Computed values

| Formula | Space group | Case | Functional | Remark | Result |
|---|---|---|---|---|---|
| Ca2RhTaO6 | P21/c | electrons | HSE06 + spin-orbit coupling | - | peak thermoelectric power factor per relaxation time at room temperature 29 ×10¹⁰ W/(m K² s); peak thermoelectric power factor per relaxation time at 600 K 61 ×10¹⁰ W/(m K² s); peak thermoelectric power factor per relaxation time at 900 K 88 ×10¹⁰ W/(m K² s) |
| NbScMg₂O₆ | R3, rhombohedral | positive charge carriers (holes) | HSE06 + spin-orbit coupling | - | peak thermoelectric power factor per relaxation time at room temperature 16 ×10¹⁰ W/(m K² s); peak thermoelectric power factor per relaxation time at 600 K 28 ×10¹⁰ W/(m K² s); peak thermoelectric power factor per relaxation time at 900 K 29 ×10¹⁰ W/(m K² s) |
| PdZrGe | Pnma, orthorhombic | positive charge carriers (holes) | r2SCAN + spin-orbit coupling | The undoped crystal's own electrons and holes change the coefficient by 10 μV/K or more up to 10²⁰ per cm³ at 300 K, up to 10²¹ at 600 K and up to 10²¹ at 900 K, and the second set's often at heavier doping and lower temperature too. Those values, of which some even have their sign reversed, hang on the overlap, and on giving electrons and holes the same relaxation time. HSE06 gives these bands no gap | peak thermoelectric power factor per relaxation time at room temperature 11 ×10¹⁰ W/(m K² s); peak thermoelectric power factor per relaxation time at 600 K 19 ×10¹⁰ W/(m K² s); peak thermoelectric power factor per relaxation time at 900 K 15 ×10¹⁰ W/(m K² s) |
| TeSe5 | C2 | holes | r2SCAN + spin-orbit coupling | The undoped crystal's own electrons and holes change the coefficient by 10 μV/K or more up to 10¹⁸ per cm³ at 900 K, and the second set's often at heavier doping and lower temperature too. Those values hang on the gap, and on giving electrons and holes the same relaxation time. r2SCAN usually makes a gap too narrow. HSE06 gives these bands a gap of 1.30 eV | peak thermoelectric power factor per relaxation time at room temperature 37 ×10¹⁰ W/(m K² s); peak thermoelectric power factor per relaxation time at 600 K 73 ×10¹⁰ W/(m K² s); peak thermoelectric power factor per relaxation time at 900 K 98 ×10¹⁰ W/(m K² s) |
| TiAg₃Y₃S₈ | R3̄m, rhombohedral | positive charge carriers (holes) | r2SCAN + spin-orbit coupling | The undoped crystal's own electrons and holes change the coefficient by 10 μV/K or more up to 10¹⁹ per cm³ at 900 K, and the second set's often at heavier doping and lower temperature too. Those values hang on the gap, and on giving electrons and holes the same relaxation time. r2SCAN usually makes a gap too narrow. HSE06 gives these bands a gap of 1.70 eV | peak thermoelectric power factor per relaxation time at room temperature 21 ×10¹⁰ W/(m K² s); peak thermoelectric power factor per relaxation time at 600 K 44 ×10¹⁰ W/(m K² s); peak thermoelectric power factor per relaxation time at 900 K 69 ×10¹⁰ W/(m K² s) |
| MgIn2Te2Se2 | C2 | holes | HSE06 + spin-orbit coupling | - | peak thermoelectric power factor per relaxation time at room temperature 13 ×10¹⁰ W/(m K² s); peak thermoelectric power factor per relaxation time at 600 K 32 ×10¹⁰ W/(m K² s); peak thermoelectric power factor per relaxation time at 900 K 48 ×10¹⁰ W/(m K² s) |
| Be₂TlF₅ | C2/c, monoclinic | conduction-band electrons | HSE06 + spin-orbit coupling | - | peak thermoelectric power factor per relaxation time at room temperature 4.0 ×10¹⁰ W/(m K² s); peak thermoelectric power factor per relaxation time at 600 K 10 ×10¹⁰ W/(m K² s) |